DFT results

formula	symmetry	functional	magnetization M [μB/atom]
Hg2NpO4	P-1	r²SCAN+rVV10	0.0